DFT results

| Formula | Space group | Case | Theory | Remark | Result |
|---|---|---|---|---|---|
| InAl2N3 | Cmc21 | electrons | PBEsol on HSE06 bands | - | drift mobility μd at T = 300 K 480 cm²/Vs; density-of-states-weighted mobility at 300 K 72 cm²/Vs; D(300 K) 12 cm²/s; carrier momentum relaxation time τm at T = 300 K 79 fs; percent of resistivity from LA and TA phonons (rounded to the nearest 5%) 25; conductivity effective mass m*c at T = 300 K 0.29 m_e |
| polar orthorhombic zirconium dioxide | - | holes | PBEsol on HSE06 bands+SOC | - | drift mobility μd at T = 300 K 10 cm²/Vs; density-of-states-weighted mobility at 300 K 40 cm²/Vs; D(300 K) 0.26 cm²/s; carrier momentum relaxation time τm at T = 300 K 12 fs; percent of resistivity from LA and TA phonons (rounded to the nearest 5%) 10; conductivity effective mass m*c at T = 300 K 2.1 m_e |
| hafnia (HfO2) | No. 29 | holes | PBEsol on HSE06 bands+SOC | - | carrier drift mobility in the a direction at 300 K 15 cm²/Vs; b-axis drift mobility (300 K) 3.5 cm²/Vs; c-axis drift mobility (300 K) 6.9 cm²/Vs |
| Sb2TeSe2 | R3m | holes | PBEsol on HSE06 bands+SOC | The mobility isn't shown to be converged with the carriers' mesh of wavevectors; Its two meshes differ by a factor of 1.5 or more, so the mobility and what follows from it may be far off; The power factor isn't converged with the carriers' mesh of wavevectors | drift mobility μd at T = 300 K 450 cm²/Vs; density-of-states-weighted mobility at 300 K 120 cm²/Vs; D(300 K) 12 cm²/s; carrier momentum relaxation time τm at T = 300 K 58 fs; conductivity effective mass m*c at T = 300 K 0.23 m_e; DOS effective mass including valley degeneracy at 300 K 0.41 m_e |